First-principles data

At the MGGAC level, InGa2Al2As5 in I-4m2, tetragonal shows a hole effective mass (harmonic mean over directions) of 0.275 m_e.

At the r²SCAN with HSE06 band edges level, the Se_i defect in CdZn4Se5 in R3m, rhombohedral shows a trap level Et − Ev (0/+) of 0.36 eV and a trap depth Ec − Et (0/+) of 1.54 eV.

According to r²SCAN with spin–orbit coupling, p-type carriers in Ca2Hf7O16 in R-3, rhombohedral has a Seebeck coefficient α for a doping density of 1e+18/cm³ at 300 K of 672 μV/K, a Seebeck coefficient α for a doping density of 1e+19/cm³ at 300 K of 474 μV/K, a Seebeck coefficient α for a doping density of 1e+20/cm³ at 300 K of 276 μV/K and a Seebeck coefficient α for a doping density of 1e+21/cm³ at 300 K of 87 μV/K.

At the HSE06 with spin–orbit coupling level, Bi2TeS2 in R3m, rhombohedral shows an electron effective mass of 0.22 m_e.

According to r²SCAN+rVV10, Ba2InP2 in Cmc2_1, orthorhombic has a minimum indium–phosphorus bond distance d_min of 2.57 Å and a minimum barium–phosphorus bond distance d_min of 3.22 Å.

At the r²SCAN with HSE06 band edges level, the O_i defect in orthorhombic PbZrO3 (in the growth that favours it most) (remark: From another starting structure this defect rearranged the whole cell, so a lower form exists, its energies are upper limits, and its levels may be wrong) shows a defect formation energy ΔHD,q (q = +1, EF = EV) of 1.62 eV, a defect formation energy ΔHD,q (q = 0, EF = EV) of 1.83 eV and a defect formation energy ΔHD,q (q = -2, EF = EV) of 4.56 eV.

At the r²SCAN+rVV10 level, the 1L-MoSi2N4/Nb (110) interface shows an unrelaxed separation energy per unit area of 0.483 J m⁻², a WF of the contact of 4.66 eV and a vacuum-level shift ΔE_vac upon sheet adsorption of -1.07 eV.

At the r²SCAN and r²SCAN+rVV10 level, RuBi4I2 in I4/m, tetragonal shows a highest LO frequency of the IR-active modes of 217 cm⁻¹.

At the DFT (r2SCAN) level, Sc4CoGe8 in Pmm2 shows a mean imaginary part of the interband dielectric function from 800 to 2500 nm of 41.

At the r²SCAN+DMFT at 600 K, paramagnetic level, La5Mo4O16 in P1 shows a largest long-lived local moment of the paramagnet along a single axis from dynamical mean-field theory of 2.64 μB.

According to PBEsol+DMFT at 600 K with a fixed double counting, paramagnetic, La2CoSn4 in Amm2 (double counting: fixed, kelvin: 600) has a paramagnetic DMFT band gap of 0.0 eV, an effective mass enhancement from dynamical mean-field theory of 1.30, a DMFT-calculated electronic heat capacity coefficient per f.u. of 12.6 mJ/(mol K²), a largest long-lived local moment of the paramagnet along a single axis from dynamical mean-field theory of 0.40 μB and a maximum root-mean-square z component of the instantaneous local moment in DMFT of 1.44 μB.

According to hybrid DFT (HSE06), the Ti_In-V_In associate in bixbyite In2O3 in Ia-3, cubic (remark: the host may rearrange around Ti_In–v_In(+1)) has an Eb (> 0 is attractive) for Ti_In⁺ + V_In⁰ → (Ti_In–V_In)⁺ of 0.57 eV.